Computed values

With HSE06, we obtain for wurtzite AlSb (P63mc) a total spin moment per formula unit of 0.00 μB.